{"formula": "LiVPtZn", "sg": "F-43m", "xc": "LDA", "unit cell volume [Å³]": 204.1, "number of atoms in the cell": 16}
{"formula": "InAl3O6", "sg": "Cm", "xc": "PBE", "unit cell volume [Å³]": 217.7, "number of formula units Z": 2}
{"formula": "ZrSiO4", "sg": "I4_1/amd", "xc": "SevenNet-0 (machine-learned potential)", "unit cell volume (24 atoms) [Å³]": 271.8}
{"formula": "Be3N2", "sg": "P63/mmc", "xc": "PET-OMat-S (machine-learned potential)", "unit cell volume (Z = 2) [Å³]": 68.93}
{"formula": "Sn2Se", "sg": "P6_3/mmc", "xc": "HSE06", "unit cell volume (6 atoms) [Å³]": 157.6, "volume per atom [Å³]": 26.26}
{"formula": "Fe3Si4", "sg": "I4/mmm", "xc": "PBEsol", "unit cell volume [Å³]": 151.1, "number of atoms in the cell": 14}
{"formula": "PrNiGe", "sg": "I4_1md", "xc": "PBE", "unit cell volume (12 atoms) [Å³]": 249.5}
{"formula": "AlB5Sb5As", "sg": "Pm", "xc": "r2SCAN", "unit cell volume [Å³]": 228.1, "number of atoms in the cell": 12}
{"formula": "N2S3O2", "sg": "C2/c", "xc": "LDA", "unit cell volume (Z = 4) [Å³]": 432.0}
{"formula": "RbMgP3O6", "sg": "R3", "xc": "r2SCAN+D3(BJ)-ATM", "unit cell volume (hexagonal axes, 33 atoms) [Å³]": 524.8}
{"formula": "BaZn", "sg": "Pm-3m", "xc": "PBEsol", "unit cell volume (Z = 1) [Å³]": 63.46}
{"formula": "Mg2In2Te5", "sg": "P-3m1", "xc": "r2SCAN+rVV10", "unit cell volume (9 atoms) [Å³]": 290.5}